Calculated properties

K6OTe2 (space group No. 164) / r²SCAN+rVV10 / energy above the hull (EAH) 0.0 meV/atom / atomization energy per atom 2.73 eV/atom / density 2.93 g/cm^3 / formation energy per atom including spin-orbit coupling -1.236 eV/atom
C10H12N2OS2 (space group P-1) / r²SCAN+rVV10 / energy above the hull (EAH) 236 meV/atom / atomization energy per atom 4.65 eV/atom / density 1.47 g/cm^3
Pd2CoCs2Se4 (space group No. 69) / r²SCAN+rVV10 / energy above the hull (EAH) 30 meV/atom / atomization energy per atom 3.71 eV/atom / density 5.64 g/cm^3
CuBi3O6 (space group No. 4) / r²SCAN+U / energy above the hull (EAH) 114 meV/atom / density 8.61 g/cm^3 / formation energy per atom including spin-orbit coupling -0.975 eV/atom
Li2FeV(PO4)2 (space group P21/m) / r²SCAN+U / energy above the hull (EAH) 7 meV/atom / density 3.54 g/cm^3
BiAgSeF2 (space group No. 63) / r²SCAN / energy above the hull (EAH) 104 meV/atom / atomization energy per atom 3.29 eV/atom / density 6.63 g/cm^3 / formation energy per atom including spin-orbit coupling -1.309 eV/atom
PuSc2Ag2S6 (space group No. 12) / r²SCAN / energy above the hull (EAH) 29 meV/atom / atomization energy per atom 4.67 eV/atom / density 5.06 g/cm^3 / formation energy per atom including spin-orbit coupling -1.515 eV/atom
MgAg5Cl12 (space group No. 12) / r²SCAN+rVV10 / energy above the hull (EAH) 46 meV/atom / atomization energy per atom 2.66 eV/atom / density 3.94 g/cm^3
Np2CdCuO8 (space group No. 65) / r²SCAN / energy above the hull (EAH) 44 meV/atom / atomization energy per atom 5.35 eV/atom / density 8.28 g/cm^3 / formation energy per atom including spin-orbit coupling -2.356 eV/atom
SnRbCsCl4 (space group No. 107) / r²SCAN+rVV10 / energy above the hull (EAH) 55 meV/atom / atomization energy per atom 3.31 eV/atom / density 3.16 g/cm^3 / formation energy per atom including spin-orbit coupling -1.828 eV/atom
Sn2CdBaF8 (space group No. 10) / r²SCAN+rVV10 / energy above the hull (EAH) 74 meV/atom / atomization energy per atom 4.33 eV/atom / density 5.40 g/cm^3 / formation energy per atom including spin-orbit coupling -2.857 eV/atom
TaNS (space group No. 166) / r²SCAN+rVV10 / energy above the hull (EAH) 0.0 meV/atom / atomization energy per atom 6.67 eV/atom / density 8.11 g/cm^3 / formation energy per atom including spin-orbit coupling -1.263 eV/atom
C7H6N2O8 (space group No. 5) / r²SCAN+rVV10 / energy above the hull (EAH) 425 meV/atom / atomization energy per atom 4.84 eV/atom / density 1.88 g/cm^3
ULiBr4 (space group No. 12) / r²SCAN+rVV10 / energy above the hull (EAH) 86 meV/atom / atomization energy per atom 3.93 eV/atom / density 5.04 g/cm^3 / formation energy per atom including spin-orbit coupling -1.645 eV/atom
KHgUBr6 (space group P-31c) / r²SCAN+U / energy above the hull (EAH) 132 meV/atom / density 4.15 g/cm^3
TlNa3K2I6 (space group No. 12) / r²SCAN+rVV10 / energy above the hull (EAH) 12 meV/atom / atomization energy per atom 2.77 eV/atom / density 4.11 g/cm^3 / formation energy per atom including spin-orbit coupling -1.383 eV/atom
ScHgKCl6 (space group No. 163) / r²SCAN+rVV10 / energy above the hull (EAH) 26 meV/atom / atomization energy per atom 3.43 eV/atom / density 3.22 g/cm^3 / formation energy per atom including spin-orbit coupling -1.898 eV/atom
Cs2RbGdF6 (space group P21/c) / r²SCAN / energy above the hull (EAH) 0.0 meV/atom / atomization energy per atom 4.67 eV/atom / density 4.53 g/cm^3
Cr2MnO4 (space group No. 62) / r²SCAN+U / energy above the hull (EAH) 75 meV/atom / density 5.43 g/cm^3; vs experiment: Cr2MnO4 (phase not stated): density 4.97 g/cm³ (293 K, cubic)
SnHgTl2Cl4 (space group No. 12) / r²SCAN+rVV10 / energy above the hull (EAH) 57 meV/atom / atomization energy per atom 2.79 eV/atom / density 6.22 g/cm^3 / formation energy per atom including spin-orbit coupling -0.966 eV/atom
Cs2CaVCl6 (space group Fm-3m) / r²SCAN+U+rVV10 / energy above the hull (EAH) 14 meV/atom / density 3.39 g/cm^3
NbAg3Cl2F6 (space group No. 12) / r²SCAN / energy above the hull (EAH) 19 meV/atom / atomization energy per atom 4.01 eV/atom / density 4.54 g/cm^3
NpCs3F7 (space group No. 8) / r²SCAN / energy above the hull (EAH) 0.0 meV/atom / atomization energy per atom 4.64 eV/atom / density 4.75 g/cm^3 / formation energy per atom including spin-orbit coupling -3.500 eV/atom
HgPSe2S (space group P-1) / r²SCAN+rVV10 / energy above the hull (EAH) 0.0 meV/atom / atomization energy per atom 2.78 eV/atom / density 5.47 g/cm^3 / formation energy per atom including spin-orbit coupling -0.230 eV/atom
CH6N6O5 (space group P-1) / r²SCAN+rVV10 / energy above the hull (EAH) 491 meV/atom / atomization energy per atom 3.89 eV/atom / density 1.99 g/cm^3
zero-dimensional perovskite Cs4PbBr6 (space group R-3c) / r²SCAN+rVV10 / energy above the hull (EAH) 0.0 meV/atom / atomization energy per atom 3.18 eV/atom / density 4.40 g/cm^3 / formation energy per atom including spin-orbit coupling -1.777 eV/atom
BaK4Ge3O9 (space group No. 5) / r²SCAN / energy above the hull (EAH) 5 meV/atom / atomization energy per atom 4.60 eV/atom / density 3.70 g/cm^3
Cs2Li2SiSe4 (space group P-1) / r²SCAN+rVV10 / energy above the hull (EAH) 0.0 meV/atom / atomization energy per atom 3.54 eV/atom / density 3.93 g/cm^3
Sr-hardystonite (ZnSr2Si2O7) / r²SCAN / energy above the hull (EAH) 0.0 meV/atom / atomization energy per atom 5.88 eV/atom / density 4.10 g/cm^3
Na2Mn2Cl3F3 (space group R32) / r²SCAN+U / energy above the hull (EAH) 41 meV/atom / density 2.93 g/cm^3
SnY2Rb2O6 (space group No. 12) / r²SCAN / energy above the hull (EAH) 54 meV/atom / atomization energy per atom 5.40 eV/atom / density 4.80 g/cm^3 / formation energy per atom including spin-orbit coupling -2.662 eV/atom
MgSrCs2As2 (space group No. 115) / r²SCAN+rVV10 / energy above the hull (EAH) 57 meV/atom / atomization energy per atom 2.79 eV/atom / density 4.14 g/cm^3